First-principles data

formula & space group & method & remark & result \\
\hline
Te$_4$V & P4/nbm & r2SCAN+SOC & - & magnetic anisotropy constant 0.45 MJ/m³; magnetic anisotropy energy 0.40 meV per magnetic atom \\
MnInAlS4 & Imma & r2SCAN+SOC & - & magnetic anisotropy constant 0.039 MJ/m³; magnetic anisotropy energy 0.034 meV per magnetic atom \\
Br$_4$Cs$_2$I$_2$Tc & I4/mmm & r2SCAN+SOC & - & magnetic anisotropy constant -1.00 MJ/m³; magnetic anisotropy energy -2.0 meV per magnetic atom \\
Fe2TaGe & Fm-3m & r2SCAN+SOC & - & magnetic anisotropy constant -1.52 MJ/m³; magnetic anisotropy energy -0.25 meV per magnetic atom \\
Al$_2$Ga$_2$Mn$_{11}$V & R-3m & r2SCAN+SOC & - & magnetic anisotropy constant -0.097 MJ/m³; magnetic anisotropy energy -0.012 meV per magnetic atom; spin magnetisation 0.81 T \\
FeIr$_6$Zn & P4/mmm & r2SCAN+SOC & - & magnetic anisotropy constant 4.46 MJ/m³; magnetic anisotropy energy 3.1 meV per magnetic atom \\
MoPt6Ga & P4/mmm & r2SCAN+SOC & - & magnetic anisotropy constant -0.20 MJ/m³; magnetic anisotropy energy -0.15 meV per magnetic atom; spin magnetisation 0.11 T \\
FeMn$_2$Zn & Pmm2 & r2SCAN+SOC & - & magnetic anisotropy constant 1.18 MJ/m³; magnetic anisotropy energy 0.13 meV per magnetic atom \\
Cr$_8$Rh & I4/mmm & r2SCAN+SOC & - & magnetic anisotropy constant -1.09 MJ/m³; magnetic anisotropy energy -0.10 meV per magnetic atom \\
As$_3$NbV$_2$ & Pmc2$_1$ & r2SCAN+SOC & - & magnetic anisotropy constant 0.26 MJ/m³; magnetic anisotropy energy 0.079 meV per magnetic atom \\
B$_2$Fe$_2$Sc & I4/mmm & r2SCAN+SOC & - & magnetic anisotropy constant 1.27 MJ/m³; magnetic anisotropy energy 0.21 meV per magnetic atom; magnetic anisotropy field 4.2 T; magnetic hardness parameter 1.65; bound on the energy product 118 kJ/m³; spin magnetisation 0.77 T \\
AsMn$_2$Ni$_3$ & R-3m & r2SCAN+SOC & - & magnetic anisotropy constant -0.69 MJ/m³; magnetic anisotropy energy -0.16 meV per magnetic atom; spin magnetisation 1.42 T \\
B$_4$Fe$_2$W & Immm & r2SCAN+SOC & - & magnetic anisotropy constant 0.76 MJ/m³; magnetic anisotropy energy 0.14 meV per magnetic atom \\
AlFeO$_6$Te & P-31c & r2SCAN+SOC & - & magnetic anisotropy constant -0.34 MJ/m³; magnetic anisotropy energy -0.20 meV per magnetic atom \\
Na$_4$O$_5$Os & I4 & r2SCAN+SOC & may be wrong, to judge by measurements & magnetic anisotropy constant -51.1 MJ/m³; magnetic anisotropy energy -38 meV per magnetic atom; spin magnetisation 0.19 T \\
AuCuPdTi & I-4m2 & r2SCAN+SOC & - & magnetic anisotropy constant 0.14 MJ/m³; spin magnetisation 0.12 T \\
CoNi$_3$S$_2$Se$_2$ & Cmm2 & r2SCAN+SOC & - & magnetic anisotropy constant 0.19 MJ/m³; magnetic anisotropy energy 0.17 meV per magnetic atom; spin magnetisation 0.13 T \\
Y$_3$MnIn$_3$Ge$_2$ & P$\bar{6}$2m, no. 189 & r2SCAN+SOC & - & magnetic anisotropy constant 0.32 MJ/m³; magnetic anisotropy energy 0.41 meV per magnetic atom \\
CoPdPt$_2$ & R-3m & r2SCAN+SOC & - & magnetic anisotropy constant 9.95 MJ/m³; magnetic anisotropy energy 3.6 meV per magnetic atom; magnetic anisotropy field 40 T; magnetic hardness parameter 5.70; bound on the energy product 77 kJ/m³; spin magnetisation 0.62 T \\
BaCl$_4$Mn & I4$_1$/amd & r2SCAN+SOC & - & magnetic anisotropy constant -0.021 MJ/m³; magnetic anisotropy energy -0.026 meV per magnetic atom \\
B$_4$Co$_2$La$_2$Rh$_3$ & Fmmm & r2SCAN+SOC & - & magnetic anisotropy constant 0.013 MJ/m³; magnetic anisotropy energy 0.0061 meV per magnetic atom \\
Co$_4$PdPt$_4$ & I4/mmm & r2SCAN+SOC & - & magnetic anisotropy constant 3.55 MJ/m³; magnetic anisotropy energy 0.67 meV per magnetic atom; magnetic anisotropy field 9.8 T; magnetic hardness parameter 2.31; bound on the energy product 166 kJ/m³; spin magnetisation 0.91 T \\
AuPd$_5$ & C2/m & r2SCAN+SOC & - & magnetic anisotropy constant 0.12 MJ/m³; spin magnetisation 0.22 T \\
murashkoite (FeP) & - & r2SCAN+SOC & - & magnetic anisotropy constant 0.28 MJ/m³; magnetic anisotropy energy 0.040 meV per magnetic atom \\
MnPt5 & P-62m & r2SCAN+SOC & - & magnetic anisotropy constant -3.53 MJ/m³; magnetic anisotropy energy -2.0 meV per magnetic atom \\
Al$_4$Fe$_7$Ga & P-3m1 & r2SCAN+SOC & - & magnetic anisotropy constant 0.49 MJ/m³; magnetic anisotropy energy 0.066 meV per magnetic atom; magnetic anisotropy field 0.96 T; magnetic hardness parameter 0.61; bound on the energy product 326 kJ/m³; spin magnetisation 1.28 T \\
SrMnRuGe2 & I-4m2 & r2SCAN+SOC & - & magnetic anisotropy constant 1.16 MJ/m³; magnetic anisotropy energy 0.70 meV per magnetic atom; magnetic anisotropy field 8.3 T; magnetic hardness parameter 3.45; bound on the energy product 25 kJ/m³; spin magnetisation 0.35 T \\
BaCoSb$_2$ & Cmcm & r2SCAN+SOC & - & magnetic anisotropy constant 0.50 MJ/m³; magnetic anisotropy energy 0.32 meV per magnetic atom \\
Cl$_7$FeSe & P1 & r2SCAN+SOC & - & magnetic anisotropy constant 0.040 MJ/m³; magnetic anisotropy energy 0.060 meV per magnetic atom \\
Cl$_2$FKV & P4/mmm & r2SCAN+SOC & - & magnetic anisotropy constant -0.017 MJ/m³; magnetic anisotropy energy -0.011 meV per magnetic atom \\
Cu$_5$FeGa$_2$ & P4/mmm & r2SCAN+SOC & - & magnetic anisotropy constant 0.21 MJ/m³; magnetic anisotropy energy 0.13 meV per magnetic atom; magnetic anisotropy field 1.7 T; magnetic hardness parameter 1.68; bound on the energy product 18 kJ/m³; spin magnetisation 0.30 T \\
H$_2$Mn$_2$O$_6$S & C2/c & r2SCAN+SOC & - & magnetic anisotropy constant 0.17 MJ/m³; magnetic anisotropy energy 0.063 meV per magnetic atom \\